| compound | symmetry | system | functional | remark | result |
|---|---|---|---|---|---|
| In3Al7Sb10 | Cm | (350) surface | r2SCAN+rVV10 | - | surface energy 0.63 J/m2 |
| PdSn6Bi2 | P-62m | - | r2SCAN+rVV10 | - | states at the Fermi level 0.41 per eV per atom |
| Hf2ON2 | P1 | Tb substitutional on Hf, 1a site (0.53, 0.76, 0.72), most favorable growth conditions for the defect | r2SCAN with HSE06 band edges | further charges may be stable | formation energy with Fermi level in mid gap 1.56 eV |
| Cd2SeS | P3m1 | - | r2SCAN + SOC | - | undoped conductivity over relaxation time (a, 600 K) 4.8e-05 ×10¹⁸ per Ω m s; undoped conductivity over relaxation time (a, 900 K) 0.0039 ×10¹⁸ per Ω m s; undoped conductivity over relaxation time (c, 600 K) 4.5e-05 ×10¹⁸ per Ω m s; undoped conductivity over relaxation time (c, 900 K) 0.0037 ×10¹⁸ per Ω m s |